First-principles data

formula, symmetry, theory, result
cubic Co2MgGe, Fm-3m, DFT-r2SCAN, imaginary dielectric function ε2 (interband only) at 0.5 eV 20; imaginary dielectric function ε2 (interband only) at 0.75 eV 18; imaginary dielectric function ε2 (interband only) at 1 eV 21; imaginary dielectric function ε2 (interband only) at 1.25 eV 23; imaginary dielectric function ε2 (interband only) at 1.5 eV 25; imaginary dielectric function ε2 (interband only) at 2 eV 21
Ti2WB6, P6/mmm, DFT-r2SCAN, imaginary dielectric function ε2 (interband only) at 0.5 eV 62; imaginary dielectric function ε2 (interband only) at 0.75 eV 48; imaginary dielectric function ε2 (interband only) at 1 eV 35; imaginary dielectric function ε2 (interband only) at 1.25 eV 28; imaginary dielectric function ε2 (interband only) at 1.5 eV 20; imaginary dielectric function ε2 (interband only) at 2 eV 17
monoclinic In5Ru2Hf4, P2/m, DFT-r2SCAN, imaginary dielectric function ε2 (interband only) at 0.5 eV 68; imaginary dielectric function ε2 (interband only) at 0.75 eV 43; imaginary dielectric function ε2 (interband only) at 1 eV 35; imaginary dielectric function ε2 (interband only) at 1.25 eV 34; imaginary dielectric function ε2 (interband only) at 1.5 eV 28; imaginary dielectric function ε2 (interband only) at 2 eV 23
tetragonal InNi9Ti2, P4/mmm, DFT-r2SCAN, imaginary dielectric function ε2 (interband only) at 3 eV 17; imaginary dielectric function ε2 (interband only) at 5 eV 7.0
HfZr2Ni2Pd2P4, Pm, DFT-r2SCAN, imaginary dielectric function ε2 (interband only) at 0.5 eV 19; imaginary dielectric function ε2 (interband only) at 0.75 eV 22; imaginary dielectric function ε2 (interband only) at 1 eV 30; imaginary dielectric function ε2 (interband only) at 1.25 eV 26; imaginary dielectric function ε2 (interband only) at 1.5 eV 22; imaginary dielectric function ε2 (interband only) at 2 eV 22
orthorhombic Ga3Ni2Y, Cmcm, DFT-r2SCAN, imaginary dielectric function ε2 (interband only) at 3 eV 14; imaginary dielectric function ε2 (interband only) at 5 eV 11
SbAs2P, P4mm, DFT-r2SCAN, imaginary dielectric function ε2 (interband only) at 0.5 eV 205; imaginary dielectric function ε2 (interband only) at 0.75 eV 250; imaginary dielectric function ε2 (interband only) at 1 eV 110; imaginary dielectric function ε2 (interband only) at 1.25 eV 52; imaginary dielectric function ε2 (interband only) at 1.5 eV 36; imaginary dielectric function ε2 (interband only) at 2 eV 28
rhombohedral Sn3Bi2Te6, R3m, r2SCAN+rVV10, imaginary dielectric function ε2 (interband only) at 0.5 eV 33; imaginary dielectric function ε2 (interband only) at 0.75 eV 29; imaginary dielectric function ε2 (interband only) at 1 eV 40; imaginary dielectric function ε2 (interband only) at 1.25 eV 31; imaginary dielectric function ε2 (interband only) at 1.5 eV 34; imaginary dielectric function ε2 (interband only) at 2 eV 33
rhombohedral Mg2YLa4, R-3m, DFT-r2SCAN, imaginary dielectric function ε2 (interband only) at 0.5 eV 76; imaginary dielectric function ε2 (interband only) at 0.75 eV 61; imaginary dielectric function ε2 (interband only) at 1 eV 39; imaginary dielectric function ε2 (interband only) at 1.25 eV 33; imaginary dielectric function ε2 (interband only) at 1.5 eV 35; imaginary dielectric function ε2 (interband only) at 2 eV 20
hexagonal Zn4NiLu, P-6m2, DFT-r2SCAN, imaginary dielectric function ε2 (interband only) at 0.5 eV 131; imaginary dielectric function ε2 (interband only) at 0.75 eV 56; imaginary dielectric function ε2 (interband only) at 1 eV 24; imaginary dielectric function ε2 (interband only) at 1.25 eV 17; imaginary dielectric function ε2 (interband only) at 1.5 eV 12; imaginary dielectric function ε2 (interband only) at 2 eV 16
orthorhombic Sn4Sr3, Cmcm, DFT-r2SCAN, imaginary dielectric function ε2 (interband only) at 0.5 eV 29; imaginary dielectric function ε2 (interband only) at 0.75 eV 19; imaginary dielectric function ε2 (interband only) at 1 eV 17; imaginary dielectric function ε2 (interband only) at 1.25 eV 17; imaginary dielectric function ε2 (interband only) at 1.5 eV 19; imaginary dielectric function ε2 (interband only) at 2 eV 22
orthorhombic Sc6CuS4, Cmcm, DFT-r2SCAN, imaginary dielectric function ε2 (interband only) at 3 eV 5.4; imaginary dielectric function ε2 (interband only) at 5 eV 5.5
FrTlH, R-3m, r2SCAN+rVV10, imaginary dielectric function ε2 (interband only) at 0.5 eV 14; imaginary dielectric function ε2 (interband only) at 0.75 eV 18; imaginary dielectric function ε2 (interband only) at 1 eV 15; imaginary dielectric function ε2 (interband only) at 1.25 eV 13; imaginary dielectric function ε2 (interband only) at 1.5 eV 10; imaginary dielectric function ε2 (interband only) at 2 eV 6.9
ThIr2Si2, P4/nmm, DFT-r2SCAN, imaginary dielectric function ε2 (interband only) at 0.5 eV 34; imaginary dielectric function ε2 (interband only) at 0.75 eV 22; imaginary dielectric function ε2 (interband only) at 1 eV 21; imaginary dielectric function ε2 (interband only) at 1.25 eV 20; imaginary dielectric function ε2 (interband only) at 1.5 eV 19; imaginary dielectric function ε2 (interband only) at 2 eV 14
monoclinic In3Pd2Y2, C2/m, DFT-r2SCAN, imaginary dielectric function ε2 (interband only) at 0.5 eV 82; imaginary dielectric function ε2 (interband only) at 0.75 eV 52; imaginary dielectric function ε2 (interband only) at 1 eV 33; imaginary dielectric function ε2 (interband only) at 1.25 eV 27; imaginary dielectric function ε2 (interband only) at 1.5 eV 20; imaginary dielectric function ε2 (interband only) at 2 eV 15
orthorhombic Am2LiO3, Immm, DFT-r2SCAN, imaginary dielectric function ε2 (interband only) at 3 eV 1.5; imaginary dielectric function ε2 (interband only) at 5 eV 2.5
BaIrZn2Sn, P4/mmm, DFT-r2SCAN, imaginary dielectric function ε2 (interband only) at 3 eV 16; imaginary dielectric function ε2 (interband only) at 5 eV 6.4
trigonal AuAgLa2Ge2, P3m1, DFT-r2SCAN, imaginary dielectric function ε2 (interband only) at 0.5 eV 4.0; imaginary dielectric function ε2 (interband only) at 0.75 eV 5.3; imaginary dielectric function ε2 (interband only) at 1 eV 7.3; imaginary dielectric function ε2 (interband only) at 1.25 eV 47; imaginary dielectric function ε2 (interband only) at 1.5 eV 40; imaginary dielectric function ε2 (interband only) at 2 eV 17
tetragonal ZnRu5Ti4, P4/mmm, DFT-r2SCAN, imaginary dielectric function ε2 (interband only) at 0.5 eV 28; imaginary dielectric function ε2 (interband only) at 0.75 eV 16; imaginary dielectric function ε2 (interband only) at 1 eV 9.6; imaginary dielectric function ε2 (interband only) at 1.25 eV 12; imaginary dielectric function ε2 (interband only) at 1.5 eV 21; imaginary dielectric function ε2 (interband only) at 2 eV 31
orthorhombic Zn4Y3Ge4, Immm, DFT-r2SCAN, imaginary dielectric function ε2 (interband only) at 0.5 eV 20; imaginary dielectric function ε2 (interband only) at 0.75 eV 14; imaginary dielectric function ε2 (interband only) at 1 eV 21; imaginary dielectric function ε2 (interband only) at 1.25 eV 25; imaginary dielectric function ε2 (interband only) at 1.5 eV 25; imaginary dielectric function ε2 (interband only) at 2 eV 19
tetragonal Ga2ZnAuY, I-4m2, DFT-r2SCAN, imaginary dielectric function ε2 (interband only) at 0.5 eV 20; imaginary dielectric function ε2 (interband only) at 0.75 eV 23; imaginary dielectric function ε2 (interband only) at 1 eV 26; imaginary dielectric function ε2 (interband only) at 1.25 eV 21; imaginary dielectric function ε2 (interband only) at 1.5 eV 14; imaginary dielectric function ε2 (interband only) at 2 eV 15
orthorhombic AgPd3Y4, Pmm2, DFT-r2SCAN, imaginary dielectric function ε2 (interband only) at 3 eV 7.1; imaginary dielectric function ε2 (interband only) at 5 eV 6.0
tetragonal Rh3La2GeSi4, P-4m2, DFT-r2SCAN, imaginary dielectric function ε2 (interband only) at 3 eV 13; imaginary dielectric function ε2 (interband only) at 5 eV 9.9
hexagonal Pb3ZnCa5, P63/mcm, DFT-r2SCAN, imaginary dielectric function ε2 (interband only) at 0.5 eV 40; imaginary dielectric function ε2 (interband only) at 0.75 eV 15; imaginary dielectric function ε2 (interband only) at 1 eV 15; imaginary dielectric function ε2 (interband only) at 1.25 eV 21; imaginary dielectric function ε2 (interband only) at 1.5 eV 19; imaginary dielectric function ε2 (interband only) at 2 eV 18